Calculated properties

compound  space group  system  experiment  method  result
CaH2  Fm-3m  -  CaH2 (Pnma): heat capacity = 41 J/(mol K) (298.15 K), standard entropy = 42 J/(mol K) (298.15 K)  GGA-PBEsol  lowest zone-centre optic mode frequency (negative when imaginary) 693.9 cm⁻¹; mean linear expansion coefficient α at 300 K 12.98 ppm/°C; thermodynamic Grüneisen parameter γth at 300 K 1.068; heat capacity at 300 K under constant pressure 39.27 J/(mol K); third-law entropy at 298.15 K 36.15 J/(mol K)
NaScTe2  R-3m  -  -  r2SCAN+rVV10, harmonic  r2SCAN ratio of the top to the bottom of the first phonon gap (1 if gapless) 1; zero-point energy (r2SCAN) 23.7 meV atom⁻¹; vib. entropy (298 K, r2SCAN) 160.0 J/(mol K)
LuAgTe2  P-3m1  -  -  r2SCAN+rVV10, harmonic  r2SCAN ratio of the top to the bottom of the first phonon gap (1 if gapless) 1; zero-point energy (r2SCAN) 16.6 meV atom⁻¹; vib. entropy (298 K, r2SCAN) 194.0 J/(mol K)
HfSiS  P4/nmm  element: Si  -  a learned potential, harmonic, on a structure that the potential relaxed and DFT didn't  first phononic band gap edge ratio from a machine-learned interatomic potential (upper/lower, 1 when there is no gap) 1.22; zero-point vibrational energy (ZPVE) from a machine-learning interatomic potential 46.7 meV atom⁻¹; S_vib (298 K, MLIP) 72.9 J/(mol K); average vibrational frequency of Si from a machine-learning potential 320 cm⁻¹; MLIP-predicted per-axis RMS thermal displacement of Si atoms at 298 K 0.063 angstrom
perovskite potassium magnesium fluoride (KMgF3)  -  -  Grüneisen parameter = 1.6  GGA-PBEsol  mean linear expansion coefficient α at 300 K 18.37 ppm/°C; thermodynamic Grüneisen parameter γth at 300 K 1.452; heat capacity at 300 K under constant pressure 110.35 J/(mol K); third-law entropy at 298.15 K 122.35 J/(mol K)
stishovite (silica) (SiO2)  P42/mnm  16 GPa  SiO2 (stishovite, P42/mnm) at ambient pressure: linear thermal expansion coefficient = 8 10⁻⁶/K (along a, 291 to 773 K), linear thermal expansion coefficient = 4.1 10⁻⁶/K (along c, 298 to 673 K), Grüneisen parameter = 1.273 (single crystal, 298 K, Hill average from single-crystal constants, Brillouin scattering), heat capacity = 42.3 J/(mol K)  PET-OMAD-S (machine-learned potential)  lowest zone-centre optic mode frequency (negative when imaginary) 187.5 cm⁻¹; mean linear expansion coefficient α at 300 K 3.063 ppm/°C; basal-plane linear expansion coefficient α⊥ at 300 K 3.912 ppm/°C; linear thermal expansion coefficient parallel to the c axis at 300 K 1.366 ppm/°C; thermodynamic Grüneisen parameter γth at 300 K 1.103; heat capacity at 300 K under constant pressure 40.17 J/(mol K)
copper(III) fluoride (CuF3)  R-3c  -  -  PBEsol, harmonic  ratio of upper to lower edge frequency of the lowest phonon band gap (PBEsol, 1 if no gap) 1.04; PBEsol zero-point energy 53.0 meV atom⁻¹; vibrational contribution to the entropy at T = 298 K from DFT-PBEsol 90.4 J/(mol K); isochoric heat capacity at T = 298 K from harmonic lattice dynamics (DFT-PBEsol) 83.6 J/(mol K)
LiBeP  P4/nmm  -  -  PET-OMAD-S (machine-learned potential)  lowest zone-centre optic mode frequency (negative when imaginary) 203.0 cm⁻¹; mean linear expansion coefficient α at 300 K 20.58 ppm/°C; basal-plane linear expansion coefficient α⊥ at 300 K 18.08 ppm/°C; linear thermal expansion coefficient parallel to the c axis at 300 K 25.58 ppm/°C; thermodynamic Grüneisen parameter γth at 300 K 1.405; heat capacity at 300 K under constant pressure 61.23 J/(mol K)